First-principles data

formula	space group	theory	bulk modulus [GPa]
Ga₂NbTa₃C₂	P3m1, no. 156	r2SCAN meta-GGA	205